## LiPu4O12 (space group P-1)
r²SCAN+U results
Pu 6d PDOS per atom integrated over occupied states: 1.4
centroid of the occupied Pu 6d PDOS (E_VBM = 0): -4.00 eV
Pu 5f PDOS per atom integrated over occupied states: 4.8
centroid of the occupied Pu 5f PDOS (E_VBM = 0): -1.98 eV
O 2p PDOS per atom integrated over occupied states: 4.4
centroid of the occupied O 2p PDOS (E_VBM = 0): -3.16 eV

## C9H14O3 (space group #2)
r²SCAN+SOC results
spin splitting of the valence band: 0.00 meV
coefficient α of the SOC-induced valence-band spin splitting: 0.00 eV Å
SOC-induced conduction-band spin splitting: 0.00 meV
k-linear conduction-band spin-splitting coefficient: 0.00 eV Å

## strontium gallate (space group #14), Mg incorporated on the Ga sublattice (Mg_Ga), site 4e at 0.4 0.63 0.59, in the growth that favours it most
r²SCAN with HSE06 band edges results
E_f(q = +1, EF = E_VBM): 1.06 eV
E_f(q = 0, EF = E_VBM): 1.52 eV
E_f(q = -1, EF = E_VBM): 3.08 eV

## Cs2Ag2HfS4 (space group C222)
r²SCAN+rVV10 results
lattice vibrational free energy at 50 K: 26 meV/atom
lattice vibrational free energy at 100 K: 19 meV/atom
lattice vibrational free energy at 200 K: -8 meV/atom
lattice vibrational free energy at 298 K: -46 meV/atom
lattice vibrational free energy at 600 K: -205 meV/atom
lattice vibrational free energy at 1000 K: -475 meV/atom